First-principles data

With r2SCAN meta-GGA, we obtain for CdZn4Si2O8(O2) in C2221 a cell volume V of 877.2 Å³, a number of atoms in the cell of 68 and a volume per atom of 12.90 Å³. Calculations on paraelectric LiNbO3 in R-3c, rhombohedral with PET-OMAD-S (machine-learned potential) yield a unit-cell volume (hexagonal axes, 30 atoms) of 317.5 Å³. With GGA-PBEsol, we obtain for RbTaO3 in Cmmm, orthorhombic a cell volume (Z = 4) of 275.6 Å³. Calculations on Ca2As2O7 in P21/m, monoclinic with r2SCAN meta-GGA yield a volume of the conventional unit cell (22 atoms) of 320.1 Å³. With r2SCAN meta-GGA, we obtain for LiBaSF in P4/nmm a cell volume (8 atoms) of 159.3 Å³ and a volume per atom of 19.91 Å³. With SevenNet-l3i5 (machine-learned potential), we obtain for GaAl7N8 in P3m1, trigonal a cell volume V of 172.2 Å³ and a number of formula units Z of 1. With MACE-MPA-0 (machine-learned potential), we obtain for LiAsF6 in R-3, rhombohedral a volume of the unit cell (hexagonal axes, 24 atoms) of 321.1 Å³. With GGA-PBE, we obtain for YFe3Al9 in C2/m, monoclinic a cell volume (26 atoms) of 392.1 Å³.